Calculated properties

When tetragonal Ca₄Mg₄Si₃Ge in I4mm, #107 is calculated with DFT-HSE06, the unit cell volume is 562.8 Å³ and the number of formula units Z is 2.

We ran DFT-r2SCAN on tetragonal tantalum cobalt silicide (TaCoSi) in P4̄2m, #111 and found that its volume of the unit cell is 180.1 Å³ and its number of formula units Z is 4.

We ran DFT-PBE on cubic boron antimonide in F4̄3m, #216 and found that its conventional cell volume is 146.7 Å³, its number of formula units Z is 4 and its volume per atom is 18.34 Å³.

We ran r2SCAN+U+rVV10 on K2LiCrCl6 in P-3m1 and found that its unit cell volume (10 atoms) is 236.0 Å³.

When orthorhombic Ca-Pt-In compound Ca₂Pt₂In in Immm, #71 is calculated with DFT-PBEsol, the volume of the conventional unit cell is 220.2 Å³, the number of formula units Z is 2 and the volume per atom is 22.02 Å³.

We ran rVV10 on cubic Mg-Cu-In compound MgCu₄In in F4̄3m, #216 and found that its volume of the unit cell (Z = 4) is 360.8 Å³.

When tetragonal sodium thallium telluride (NaTl₃Te₄) in I422, #97 is calculated with DFT-HSE06, the volume of the unit cell is 530.7 Å³, the number of atoms in the cell is 16 and the volume per atom is 33.17 Å³.

When TlAlSiO4 in P63 is calculated with DFT-r2SCAN, the unit-cell volume is 210.8 Å³ and the number of atoms in the cell is 14.

When monoclinic In₄NP₂As in Cm, #8 is calculated with DFT-r2SCAN, the conventional cell volume (16 atoms) is 375.6 Å³.

We ran DFT (LDA) on trigonal Bi₂Sb₄Te₅Se in P3m1, #156 and found that its cell volume V is 370.9 Å³ and its number of atoms in the cell is 12.

We ran rev-vdW-DF2 on hexagonal antiperovskite Ba₃SbN in P6₃/mmc, #194 and found that its cell volume V is 323.8 Å³ and its number of formula units Z is 2.

When orthorhombic Ga₂Al₂AsP₃ in Fmm2, #42 is calculated with DFT-PBE, the cell volume is 688.7 Å³, the number of formula units Z is 4 and the volume per atom is 21.52 Å³.

We ran DFT-r2SCAN on hexagonal bismuth tantalum sulfide (Bi₂Ta₃S₆) in P6₃/mcm, #193 and found that its cell volume (22 atoms) is 499.0 Å³ and its volume per atom is 22.68 Å³.

We ran DFT-r2SCAN on ZnAu(CN)3 in Aem2 and found that its conventional cell volume is 599.0 Å³ and its number of atoms in the cell is 32.

When orthorhombic calcium hafnium zirconium oxide (Ca₃Hf₂ZrO₉) in Cmmm, #65 is calculated with SevenNet-l3i5 (machine-learned potential), the unit-cell volume (Z = 2) is 422.2 Å³ and the volume per atom is 14.07 Å³.

We ran DFT-r2SCAN on tetragonal calcium copper antimonide (CaCuSb₂) in P4/nmm, #129 and found that its volume of the conventional unit cell (8 atoms) is 192.1 Å³ and its volume per atom is 24.01 Å³.

We ran PET-OMat-S (machine-learned potential) on rhombohedral In₃AlAsSb₃ in R3m, #160 and found that its cell volume V (hexagonal axes) is 630.2 Å³, its number of formula units Z is 3 and its volume per atom is 26.26 Å³.

We ran CHGNet 0.3.0 (machine-learned potential) on tetragonal LaVO4 in I41/amd and found that its unit cell volume is 373.7 Å³ and its number of atoms in the cell is 24.

When monoclinic Mg-Pt-Cu compound Mg₆Pt₅Cu in P2/m, #10 is calculated with DFT-r2SCAN, the unit cell volume (Z = 1) is 185.0 Å³.

When Be2NpI8 in C2/m is calculated with r2SCAN+rVV10, the unit cell volume is 835.6 Å³ and the number of formula units Z is 2.

When trigonal barium titanium selenide in P3m1, #156 is calculated with WC, the cell volume (Z = 1) is 131.4 Å³.

When ScMn2Fe4In2Sn4 in Cmmm is calculated with DFT-r2SCAN, the unit cell volume (Z = 2) is 455.5 Å³.

When tetragonal GeSnO₂ in P4mm, #99 is calculated with rVV10, the volume of the conventional unit cell is 67.22 Å³ and the number of atoms in the cell is 4.

When rhombohedral thallium bismuth selenide in R3̄m, #166 is calculated with PET-OMAD-S (machine-learned potential), the volume of the conventional unit cell (hexagonal axes) is 343.4 Å³ and the number of atoms in the cell is 12.

We ran DFT-PBEsol on cubic antiperovskite Ni₃ZnN and found that its unit cell volume is 51.08 Å³ and its number of atoms in the cell is 5.

We ran DFT-r2SCAN on MgHg2Se2S in Cmc21 and found that its unit-cell volume (24 atoms) is 650.9 Å³.

When hexagonal VNbCSn in P6̄m2, #187 is calculated with r2SCAN+SOC, the volume of the unit cell is 117.1 Å³, the number of atoms in the cell is 8 and the volume per atom is 14.63 Å³.

When V in Im-3m is calculated with PET-MAD-S 1.6 (machine-learned potential), the volume of the conventional unit cell (2 atoms) is 26.94 Å³.

When orthorhombic cesium rubidium arsenide (CsRbAs₃) in Fmmm, #69 is calculated with DFT-r2SCAN, the unit cell volume (40 atoms) is 1535 Å³ and the volume per atom is 38.37 Å³.

We ran DFT (LDA) on trigonal AlBN₂ in P3m1, #156 and found that its cell volume is 31.87 Å³ and its number of atoms in the cell is 4.

We ran DFT-PBE on tetragonal calcium iron phosphide (CaFe₂P₂) in I4/mmm, #139 and found that its volume of the unit cell is 145.5 Å³ and its number of formula units Z is 2.

We ran Stillinger-Weber (force field) on Zn2SSe in Pmn21 and found that its unit cell volume is 171.2 Å³ and its number of formula units Z is 2.